At the r²SCAN level, orthorhombic CeNiIn<sub>4</sub> (Cmcm) shows an electrons per atom (filled shells, Ce 5d) of 2.3, a band centre from the Fermi level (filled shells, Ce 5d) of -2.29 eV, an electrons per atom (filled shells, Ce 4f) of 1.2, a band centre from the Fermi level (filled shells, Ce 4f) of -0.47 eV, an electrons per atom (filled shells, Ni 3d) of 8.9 and a band centre from the Fermi level (filled shells, Ni 3d) of -1.84 eV.
At the r²SCAN level, monoclinic Ba<sub>2</sub>PtAu (P2<sub>1</sub>/m) shows an electrons per atom (filled shells, Ba 5p) of 6.0, a band centre from the Fermi level (filled shells, Ba 5p) of -14.09 eV, an electrons per atom (filled shells, Pt 5d) of 9.5, a band centre from the Fermi level (filled shells, Pt 5d) of -2.60 eV, an electrons per atom (filled shells, Au 5d) of 9.8 and a band centre from the Fermi level (filled shells, Au 5d) of -4.77 eV.